Calculated properties

When V2Mo8Al (C2/m) is calculated with r2SCAN, the unsigned quadrupole coupling constant (QCC) of Al is 0.361 MHz and the highest NQR transition frequency for Al is 0.108 MHz. When FrNiO2 (C2/m) is calculated with r2SCAN+U shifted to the HSE06 gap, the index of refraction for b-polarized light (589 nm) is 1.67, the refractive index at 589 nm for light polarized at 18° to a is 1.99 and the refractive index (589 nm, 20° from c) is 2.36.